First-principles data

* CaMg2Cu9 in P63/mmc: r2SCAN, for the best-conducting or the mean polarisation energy of the lowest plasmon for the best-conducting or the mean polarisation 9.03 eV
* TbMnSi in P4/nmm, wavelength: 633, thickness: 10: r2SCAN, for the best-conducting or the mean polarisation (remark: above a zero of ε1 at 0.13 eV that is too damped to count) energy of the lowest plasmon for the best-conducting or the mean polarisation 15.62 eV
* Nb₂Se in C2/m, wavelength: 555, thickness: 200: PBEsol, for the best-conducting or the mean polarisation (remark: above a zero of ε1 at 0.84 eV that is too damped to count) energy of the lowest plasmon for the best-conducting or the mean polarisation 20.90 eV
* Ti₇O₈N₃ in C2/m: r2SCAN, for the best-conducting or the mean polarisation energy of the lowest plasmon for the best-conducting or the mean polarisation 1.77 eV
* MgZr4N5 in I4/m, wavelength: 633, thickness: 10: r2SCAN, for the best-conducting or the mean polarisation energy of the lowest plasmon for the best-conducting or the mean polarisation 2.78 eV
* ScTiNi2Sn2 in R3m: r2SCAN+rVV10, for the best-conducting or the mean polarisation (remark: above a zero of ε1 at 0.79 eV that is too damped to count) energy of the lowest plasmon for the best-conducting or the mean polarisation 15.02 eV